Computed values

- beta-tellurium dioxide (Pbca): r2SCAN+rVV10 mean electron effective mass 0.87 m_e
- CdAl4As4Se (R3m), Se vacancy: r2SCAN with HSE06 band edges (remark: further charges may be stable) unpaired electrons (charge +2) 0.00, unpaired electrons (charge 0) 0.00, unpaired electrons (charge -1) 1, unpaired electrons (charge -2) 0.00
- P42/mnm Ti2N(110) on Fd-3m LiGa(110): r2SCAN+rVV10 work of separation 2.98 J/m², shortest distance across 2.53 Å, contact potential -0.698 eV
- BeSiN2 (010) (Pna2_1) covered by LaH2 (111) (Fm-3m): r2SCAN+rVV10 (remark: this method failed a lab check: work of separation) work of separation 2.16 J/m²
- Mg2Ge2BiSb3 (C2): DFT (PBEsol) formation energy 0.0 eV/atom
- NiCuGa2 (Pnma): DFT (r2SCAN) mean interband ε2 from 800 to 2500 nm 25
- MgCrSi4O10 (P4/ncc): r2SCAN+U electron mass (in the ab plane) 0.67 m_e, electron mass (along c) 0.61 m_e
- BaMg2AgZn (I4mm): DFT (r2SCAN) unscreened plasma energy of free electrons 5.02 eV, least unscreened plasma energy over polarisations 4.73 eV, lowest plasmon 9.05 eV, plasmonic quality −ε1/ε2 at 633 nm 0.69, sunlight absorbed by an opaque piece 26 %, daylight through a 10 nm film 31 %
- BaPdPtGa5 (Imm2): DFT (r2SCAN) states at the Fermi level per eV per atom of its element (Ba 5d) 0.25, states at the Fermi level per eV per atom of its element (Pd 4d) 0.15, states at the Fermi level per eV per atom of its element (Pt 5d) 0.20, states at the Fermi level per eV per atom of its element (Ga 4s) 0.048, states at the Fermi level per eV per atom of its element (Ga 4p) 0.25
- Hf2Ti3Rh (R-3m): DFT (r2SCAN) elastic constant (C11) 210 GPa, elastic constant (C12) 91.8 GPa, elastic constant (C13) 100 GPa, elastic constant (C33) 231 GPa, elastic constant (C44) 44.2 GPa, elastic constant (C14) 9.4 GPa
- Ca3BiP (Pnma), p-type carriers: HSE06 + SOC highest power factor over relaxation time (with a coefficient of at least 100 microvolt per K, 300 K) 3.2 ×10¹⁰ W/(m K² s)
- Mg5Au4Ge (P4/mmm): DFT (r2SCAN) plasma frequency 8.07 eV, rms Fermi velocity 12.8 ×10⁵ m/s, resistivity times mean free path 10.0 ×10⁻¹⁶ Ω m², lowest plasma frequency 7.08 eV, highest plasma frequency 8.53 eV, resistivity times mean free path along best axis 9.08 ×10⁻¹⁶ Ω m²